Calculated properties

## orthorhombic scandium nickel boride (ScNi<sub>12</sub>B<sub>6</sub>) (Cmc2<sub>1</sub>)
DFT (PBEsol) results
unit-cell volume: 734.2 Å³
number of atoms in the cell: 76

## rhombohedral intermetallic RhCo<sub>4</sub> (R-3m)
r2SCAN meta-GGA results
unit-cell volume (hexagonal axes): 174.6 Å³
number of atoms in the cell: 15

## MoPI (P63mc)
r2SCAN+rVV10 results
unit-cell volume (6 atoms): 126.0 Å³

## hexagonal calcium silver antimonide (CaAgSb) (P6<sub>3</sub>mc)
SCAN+rVV10 results
unit-cell volume (6 atoms): 145.7 Å³
volume per atom: 24.28 Å³

## hexagonal TeSeO<sub>6</sub> (P6/mmm)
PET-OMAD-S (machine-learned potential) results
unit-cell volume (Z = 3): 338.0 Å³
volume per atom: 14.08 Å³

## sphalerite-type zinc telluride
DFT-LDA results
unit-cell volume: 215.4 Å³
number of atoms in the cell: 8
volume per atom: 26.93 Å³

## A15 trimolybdenum silicide
r2SCAN-L results
unit-cell volume (8 atoms): 117.7 Å³

## monoclinic rubidium tantalum oxide (Rb<sub>2</sub>Ta<sub>4</sub>O<sub>11</sub>) (C2/m)
r2SCAN meta-GGA results
unit-cell volume: 549.8 Å³
number of formula units Z: 2
volume per atom: 16.17 Å³

## rhombohedral scandium indium oxide (Sc<sub>2</sub>InO) (R-3m)
r2SCAN+D3(BJ)-ATM results
unit-cell volume (hexagonal axes, Z = 3): 198.9 Å³

## RbKAl2Si2 (P4mm)
r2SCAN meta-GGA results
unit-cell volume: 157.1 Å³
number of atoms in the cell: 6
volume per atom: 26.18 Å³

## cubic hafnium zinc nitride (Hf<sub>3</sub>Zn<sub>3</sub>N) (Fd-3m)
r2SCAN meta-GGA results
unit-cell volume: 1702 Å³
number of atoms in the cell: 112

## monoclinic zirconium tantalum platinum germanide (ZrTa<sub>3</sub>Pt<sub>2</sub>Ge<sub>4</sub>) (Cm)
DFT (PBEsol) results
unit-cell volume (Z = 2): 331.5 Å³

## rock-salt YS (Fm-3m)
DFT-LDA results
unit-cell volume (Z = 4): 159.0 Å³
volume per atom: 19.87 Å³

## PdNiGeSi (Pmc21)
PET-OMat-S (machine-learned potential) results
unit-cell volume: 114.9 Å³
number of atoms in the cell: 8

## tetragonal manganese selenide (I-4m2)
MACE-MPA-0+D3(BJ) (machine-learned potential) results
remark: doubtful
unit-cell volume: 101.2 Å³
number of atoms in the cell: 4
volume per atom: 25.30 Å³

## hexagonal intermetallic ScPdGa (P-6m2)
DFT-LDA results
unit-cell volume (Z = 1): 49.09 Å³

## tetragonal BaGeN<sub>2</sub> (I-42d)
r2SCAN+rVV10 results
unit-cell volume (Z = 4): 249.4 Å³

## monoclinic Co<sub>2</sub>Ni<sub>2</sub>GeSi<sub>3</sub> (Pm)
DFT (PBEsol) results
unit-cell volume (8 atoms): 95.40 Å³

## hexagonal Zr<sub>6</sub>PTe<sub>2</sub> (P-62m)
r2SCAN meta-GGA results
unit-cell volume (9 atoms): 190.7 Å³

## rhombohedral intermetallic MgTi<sub>3</sub>Co<sub>4</sub> (R-3m)
DFT (PBEsol) results
unit-cell volume (hexagonal axes, 24 atoms): 305.3 Å³

## triclinic intermetallic BaCa<sub>3</sub>Rh (P1)
r2SCAN meta-GGA results
unit-cell volume: 377.8 Å³
number of atoms in the cell: 10

## orthorhombic technetium aluminum germanide (TcAlGe) (Fdd2)
r2SCAN meta-GGA results
unit-cell volume: 338.9 Å³
number of atoms in the cell: 24

## monoclinic Cr<sub>2</sub>Ti<sub>4</sub>TaNbN<sub>8</sub> (C2/m)
DFT (PBEsol) results
unit-cell volume: 300.8 Å³
number of formula units Z: 2

## Sc2CHF (P-3m1)
r2SCAN+rVV10 results
unit-cell volume: 113.6 Å³
number of formula units Z: 2